DFT results

| compound | space group | case | method | remark | result | observed |
|---|---|---|---|---|---|---|
| D019 YMg3 | P63/mmc | - | PBEsol | - | minimum optical phonon frequency ω_min at the Γ point (imaginary modes negative) 65.93 cm^-1; average linear thermal expansion coefficient at 300 K 16.88 ppm/K; linear thermal expansion coefficient perpendicular to the c axis at 300 K 15.76 ppm/K; c-axis coefficient of thermal expansion (CTE) at 300 K 19.14 ppm/K; Grüneisen parameter at 300 K 1.315; C_P(T = 300 K) 98.36 J/(mol K) | - |
| TiAuZn2 | P4/mmm, tetragonal | - | PBEsol+DMFT | - | electronic specific-heat coefficient γ 13.892 mJ/(mol K²) | - |
| WCo3 | Pm-3n | - | PBEsol+DMFT | - | electronic specific-heat coefficient γ 42.44 mJ/(mol K²) | - |
| Cu3Ti3S8 | R-3m, rhombohedral | - | r2SCAN | - | E above hull 10 meV atom⁻¹; cohesive energy 4.60 eV/atom; electronic DOS g(E_F) 0.37 per eV per atom; band-structure Sommerfeld coefficient γ_band 12.0 mJ/(mol K²); density 3.97 g cm⁻³ | - |
| Mo3S4 | P-1, triclinic | - | r2SCAN | - | E above hull 74 meV atom⁻¹; cohesive energy 4.86 eV/atom; electronic DOS g(E_F) 0.27 per eV per atom; band-structure Sommerfeld coefficient γ_band 4.41 mJ/(mol K²); density 6.07 g cm⁻³ | Mo6S8 (Chevrel, R-3): Sommerfeld coefficient 28 mJ/(mol K²) (heat capacity); Mo6S8 (R-3): density 5.2 g/cm³ (X-ray density from lattice parameters) |
| ZrPd2In | Fm-3m | - | PBEsol+DMFT | - | electronic specific-heat coefficient γ 6.536 mJ/(mol K²) | - |
| LiRuO3(100) slab | Pnma, orthorhombic | 10.3 Å thick film | PBEsol+DMFT | - | electronic specific-heat coefficient γ 17.625 mJ/(mol K²) | - |
| WNi3Mg2 | P4/mmm, tetragonal | - | PBEsol+DMFT | - | electronic specific-heat coefficient γ 9.498 mJ/(mol K²) | - |
| RuRh2Ag | P4/mmm, tetragonal | - | PBEsol+DMFT | - | electronic specific-heat coefficient γ 9.888 mJ/(mol K²) | - |
| Ba4PtSeBr2 | P2/m, monoclinic | - | r²SCAN+rVV10 | - | E above hull 37 meV atom⁻¹; cohesive energy 4.37 eV/atom; electronic DOS g(E_F) 0.39 per eV per atom; band-structure Sommerfeld coefficient γ_band 7.36 mJ/(mol K²); density 5.60 g cm⁻³; formation energy with SOC -1.766 eV/atom | - |
| LiRu2Si | Fm-3m | - | a learned potential, harmonic, on a structure that the potential relaxed and DFT didn't | - | first phononic band gap edge ratio from a machine-learned interatomic potential (upper/lower, 1 when there is no gap) 1.5; ZPE (MLIP) 51.4 meV atom⁻¹; MLIP vibrational entropy S_vib at 298 K 98.4 J/(mol K) | - |
| Y2CoIn8 | P4/mmm, tetragonal | - | r2SCAN | - | heat capacity C_v at 50 K 129 J/(mol K); heat capacity C_v at 100 K 218 J/(mol K); heat capacity C_v at 200 K 257 J/(mol K); heat capacity C_v at 298 K 266 J/(mol K); heat capacity C_v at 600 K 273 J/(mol K); heat capacity C_v at 1000 K 274 J/(mol K) | - |
| FrCuCmS3 | Cmcm, orthorhombic | - | r²SCAN+rVV10 | - | E above hull 17 meV atom⁻¹; electronic DOS g(E_F) 0.51 per eV per atom; band-structure Sommerfeld coefficient γ_band 1.46 ×10⁻⁴ k_B/K per atom; density 6.46 g cm⁻³; net magnetisation 6 μB per formula unit; formation energy with SOC -1.432 eV/atom | - |
| Ca2Pt4AlSn3 | P-4m2, tetragonal | - | r2SCAN | - | E above hull 93 meV atom⁻¹; cohesive energy 4.88 eV/atom; electronic DOS g(E_F) 0.47 per eV per atom; band-structure Sommerfeld coefficient γ_band 11.0 mJ/(mol K²); density 9.67 g cm⁻³; formation energy with SOC -0.826 eV/atom | - |
| NiPd2 | I4/mmm, tetragonal | - | r2SCAN | - | E above hull 4 meV atom⁻¹; cohesive energy 4.30 eV/atom; electronic DOS g(E_F) 0.84 per eV per atom; band-structure Sommerfeld coefficient γ_band 5.97 mJ/(mol K²); density 11.03 g cm⁻³ | - |
| B2 AlRu | - | - | LDA | - | average linear thermal expansion coefficient at 300 K 7.621 ppm/K; Grüneisen parameter at 300 K 1.835; C_P(T = 300 K) 45.68 J/(mol K); entropy at 298.15 K 50.32 J/(mol K) | - |
| Mg3AgZn8 | P3m1, trigonal | - | r2SCAN | - | E above hull 0.0 meV atom⁻¹; cohesive energy 1.78 eV/atom; electronic DOS g(E_F) 0.25 per eV per atom; band-structure Sommerfeld coefficient γ_band 7.0 mJ/(mol K²); density 6.20 g cm⁻³ | - |
| V2AlC | R-3m, rhombohedral | - | PBEsol+DMFT | - | electronic specific-heat coefficient γ 10.116 mJ/(mol K²) | V2AlC (MAX phase, P63/mmc): Sommerfeld coefficient 9.08 mJ/(mol K²) (low-temperature heat capacity) |
| AuGeAs2 | I-42d, tetragonal | - | r2SCAN | - | E above hull 129 meV atom⁻¹; cohesive energy 3.23 eV/atom; electronic DOS g(E_F) 0.40 per eV per atom; band-structure Sommerfeld coefficient γ_band 3.80 mJ/(mol K²); density 7.34 g cm⁻³; formation energy with SOC 0.023 eV/atom | - |
| TiMoAl4 | Imma | (001) surface, 12.1 Å film | PBEsol+DMFT | - | electronic specific-heat coefficient γ 8.928 mJ/(mol K²) | - |
| Mg3InN | Pm-3m, cubic | - | PET-OMAD-S (machine-learned potential) | - | minimum optical phonon frequency ω_min at the Γ point (imaginary modes negative) 133.9 cm^-1; average linear thermal expansion coefficient at 300 K 12.80 ppm/K; Grüneisen parameter at 300 K 1.177; C_P(T = 300 K) 113.10 J/(mol K); entropy at 298.15 K 139.30 J/(mol K) | - |
| Hf3AlC | Cmcm, orthorhombic | - | r2SCAN | - | E above hull 0.0 meV atom⁻¹; cohesive energy 6.74 eV/atom; electronic DOS g(E_F) 0.48 per eV per atom; band-structure Sommerfeld coefficient γ_band 5.70 mJ/(mol K²); density 11.03 g cm⁻³; formation energy with SOC -0.686 eV/atom | - |
| PdNi2Al | P4/mmm, tetragonal | -1.5% [001] uniaxial strain | PBEsol+DMFT | - | electronic specific-heat coefficient γ 21.756 mJ/(mol K²) | - |
| ScTaAl2 | Pmmm, orthorhombic | - | r2SCAN | - | E above hull 96 meV atom⁻¹; cohesive energy 5.13 eV/atom; electronic DOS g(E_F) 0.51 per eV per atom; band-structure Sommerfeld coefficient γ_band 4.80 mJ/(mol K²); density 6.56 g cm⁻³; formation energy with SOC -0.337 eV/atom | - |
| CuNiSe2 | P-1, triclinic | - | r2SCAN | - | E above hull 81 meV atom⁻¹; cohesive energy 3.61 eV/atom; electronic DOS g(E_F) 0.56 per eV per atom; band-structure Sommerfeld coefficient γ_band 5.28 mJ/(mol K²); density 7.00 g cm⁻³ | - |
| Sc3Zr2Si3 | P63/mcm | - | r2SCAN | - | E above hull 50 meV atom⁻¹; cohesive energy 5.48 eV/atom; electronic DOS g(E_F) 0.84 per eV per atom; band-structure Sommerfeld coefficient γ_band 15.76 mJ/(mol K²); density 4.24 g cm⁻³ | - |
| PbO2 | Pnma, orthorhombic | - | r2SCAN | - | E above hull 65 meV atom⁻¹; cohesive energy 3.73 eV/atom; electronic DOS g(E_F) 0.015 per eV per atom; band-structure Sommerfeld coefficient γ_band 0.12 mJ/(mol K²); density 9.93 g cm⁻³; formation energy with SOC -0.813 eV/atom | PbO2 (P42/mnm): cohesive energy 3.34 eV per atom (heats of formation); PbO2 (rutile, P42/mnm): formation enthalpy -277 kJ/mol (298 K); PbO2 (tetragonal, P42/mnm): density 9375 kg/m³ (293 K) |
| Y4ScSe5 | I4/m | - | r2SCAN | - | E above hull 19 meV atom⁻¹; cohesive energy 5.27 eV/atom; electronic DOS g(E_F) 0.51 per eV per atom; band-structure Sommerfeld coefficient γ_band 12.1 mJ/(mol K²); density 5.69 g cm⁻³ | - |
| CaZn2Sb2 | P-3m1 | - | r²SCAN+rVV10 | - | heat capacity C_v at 50 K 53.0 J/(mol K); heat capacity C_v at 100 K 94.5 J/(mol K); heat capacity C_v at 200 K 115.5 J/(mol K); heat capacity C_v at 298 K 120.5 J/(mol K); heat capacity C_v at 600 K 123.5 J/(mol K); heat capacity C_v at 1000 K 124.5 J/(mol K) | - |
| Ca2Mg2Zn | Cmc2_1, orthorhombic | - | r2SCAN | - | E above hull 53 meV atom⁻¹; cohesive energy 1.94 eV/atom; electronic DOS g(E_F) 0.58 per eV per atom; band-structure Sommerfeld coefficient γ_band 6.80 mJ/(mol K²); density 2.40 g cm⁻³ | - |
| PdSe2Br6 | P-1 | - | r²SCAN+rVV10 | - | heat capacity C_v at 50 K 115.2 J/(mol K); heat capacity C_v at 100 K 171.0 J/(mol K); heat capacity C_v at 200 K 206.1 J/(mol K); heat capacity C_v at 298 K 216.0 J/(mol K); heat capacity C_v at 600 K 222.3 J/(mol K); heat capacity C_v at 1000 K 224.1 J/(mol K) | - |
| 20.3PbO–5.2Bi2O3–4.9Al2O3–69.6SiO2 glass (mol%) | - | - | r²SCAN+rVV10 | a learned potential made the glass | vibrational entropy at 300 K 2.24 k_B per atom; vibrational zero-point energy 89.5 meV atom⁻¹ | - |